With r2SCAN+U, we obtain for cubic Ba2NiTaO6 (space group Fm-3m) a calculated Eg (with SOC) of 0.00 eV. With r2SCAN meta-GGA, we obtain for orthorhombic Ca3Au9Zn2 (space group Immm) a calculated Eg (with SOC) of 0.00 eV. With HSE06 hybrid DFT, we obtain for a random alloy of Cu2Cd0.1Zn0.9GeTe4 (space group I-42m) a calculated Eg (with SOC) of 0.25 eV, a calculated smallest valence-to-conduction band separation at the same k-point of 0.55 eV and a calculated Eg bowing factor of 0.06 eV. With r2SCAN meta-GGA, we obtain for La2Ta2O5Se2 (space group I4/mmm) a calculated Eg (with SOC) of 0.00 eV. With HSE06 hybrid DFT, we obtain for hexagonal InTaS2 (space group P63/mmc) a calculated Eg (with SOC) of 0.00 eV. With HSE06 hybrid DFT, we obtain for triclinic Hf15SiO32 (space group P1) a calculated Eg (with SOC) of 5.85 eV. Calculations on tetragonal CaSc2Au3 (space group P4/mmm) with r2SCAN meta-GGA yield a calculated Eg (with SOC) of 0.00 eV. Calculations on orthorhombic HfRu2Al10 (space group Cmcm) with r2SCAN meta-GGA yield a calculated Eg (with SOC) of 0.00 eV. With r2SCAN meta-GGA, we obtain for tetragonal La2Pt3ZnAl4 (space group P-4m2) a calculated Eg (with SOC) of 0.00 eV. Calculations on tetragonal Y2AgAu2 (space group P4/mbm) with r2SCAN meta-GGA yield a calculated Eg (with SOC) of 0.00 eV. With r2SCAN meta-GGA, we obtain for B2 HoHg (remark: 4f levels left out) a calculated Eg (with SOC) of 0.00 eV. With HSE06 hybrid DFT, we obtain for monoclinic BaSr3Sn4O12 (space group Pm) a calculated Eg (with SOC) of 3.29 eV. Calculations on rhombohedral Ag6ReF12 (space group R-3) with r2SCAN meta-GGA yield a calculated Eg (with SOC) of 0.00 eV. With r2SCAN meta-GGA, we obtain for monoclinic PtIn3Ga (space group C2/m) a calculated Eg (with SOC) of 0.00 eV. Calculations on In14GaSn (space group P4/mmm) with r2SCAN meta-GGA yield a calculated Eg (with SOC) of 0.00 eV. Calculations on a random alloy of (YxLa1−x)2O3 (x = 0.896) (space group Ia-3) with HSE06 hybrid DFT yield a calculated Eg (with SOC) of 5.49 eV, a calculated smallest valence-to-conduction band separation at the same k-point of 5.59 eV and a calculated Eg bowing factor of 1.09 eV. Calculations on a random alloy of InxGa1−xP (x = 0.631) (space group F-43m) with HSE06 hybrid DFT yield a calculated Eg (with SOC) of 1.77 eV and a calculated Eg bowing factor of 0.67 eV. With HSE06 hybrid DFT, we obtain for MnP-type ZrTe a calculated Eg (with SOC) of 0.00 eV. With r2SCAN meta-GGA, we obtain for orthorhombic HfFe2Si2 (space group Pbcm) a calculated Eg (with SOC) of 0.00 eV. Calculations on orthorhombic CaIrSi (space group Pnma) with r2SCAN meta-GGA yield a calculated Eg (with SOC) of 0.00 eV. Calculations on rhombohedral Ag6Hg2ZrTiNb6O24 (space group R3) with r2SCANh yield a calculated Eg (with SOC) of 2.50 eV, a mass per unit volume of 7.24 g/cc and a formation energy ΔEcp relative to the most competing phases of 44 meV/atom. Calculations on La3SnS6 (space group Cmc21) with r2SCAN+rVV10 yield a calculated Eg (with SOC) of 0.00 eV. With HSE06 hybrid DFT, we obtain for monoclinic Gd12Ta3NbO28 (space group C2/m) a calculated Eg (with SOC) of 4.49 eV. With r2SCAN meta-GGA, we obtain for tetragonal Ca4Ir (space group I41/amd) a calculated Eg (with SOC) of 0.00 eV.